Calculated properties

Within DFT (PBE), tetragonal In3Sn (I4/mmm) (remark: doubtful: it includes the strain energy of another functional's geometry) is found to have a mixing enthalpy (reference states: In and Sn, both in space group I4/mmm) of 4.866 meV atom⁻¹.